With PET-OMat-S (machine-learned potential), we obtain for TiTaMoIr in #216 a unit-cell volume (Z = 4) of 254.3 Å³ and a volume per atom of 15.89 Å³.

With CHGNet 0.3.0 (machine-learned potential), we obtain for Sn₃SSeTe in #107 a unit-cell volume of 349.0 Å³, a number of atoms in the cell of 12 and a volume per atom of 29.09 Å³.

Calculations on Sc₃InAlN₅ in #160 with revTPSS yield a unit cell volume (hexagonal axes) of 334.6 Å³ and a number of atoms in the cell of 30.

Calculations on Y₂Ti₃B₂ in #10 with r²SCAN yield a conventional cell volume (Z = 10) of 1260 Å³.

Calculations on BC₃₅N₂ in #8 with r2SCAN+rVV10 yield a conventional cell volume of 1339 Å³ and a number of formula units Z of 4.

Calculations on niobium indium carbide MAX phase in #194 with MACE-MPA-0 (machine-learned potential) yield a unit-cell volume (8 atoms) of 130.1 Å³ and a volume per atom of 16.27 Å³.

With r²SCAN, we obtain for La3Au3Bi2AsH3 in R3 a volume of the conventional unit cell (hexagonal axes) of 758.0 Å³ and a number of formula units Z of 3.

With r2SCAN+rVV10, we obtain for HgGeO3 in R-3 a unit cell volume (hexagonal axes) of 353.7 Å³, a number of formula units Z of 6 and a volume per atom of 11.79 Å³.

Calculations on TiCoAl in #189 with r²SCAN yield a cell volume V (Z = 3) of 122.6 Å³.

With r2SCAN+D3(BJ)-ATM, we obtain for ZrNb₂N in #129 a unit cell volume of 122.1 Å³, a number of formula units Z of 2 and a volume per atom of 15.26 Å³.

Calculations on Mn2NiGa in I4/mmm with r²SCAN yield a conventional cell volume of 104.1 Å³ and a number of formula units Z of 2.

Calculations on SnSiO4 in Pmn21 with rigid-ion Morse (force field) yield a unit-cell volume (12 atoms) of 121.5 Å³ and a volume per atom of 10.12 Å³.

With PET-OMat-S (machine-learned potential), we obtain for SrAu₄Sn in #216 a volume of the unit cell (24 atoms) of 532.6 Å³.

Calculations on SiSe2 in C2221 with PBEsol+D3(BJ) yield a cell volume (24 atoms) of 623.4 Å³.

Calculations on HfPt₅ in #65 with rev-vdW-DF2 yield a cell volume V of 191.6 Å³, a number of atoms in the cell of 12 and a volume per atom of 15.96 Å³.

Calculations on SnSi3 in Imm2 with HSE06 yield a unit cell volume (16 atoms) of 372.8 Å³ and a volume per atom of 23.30 Å³.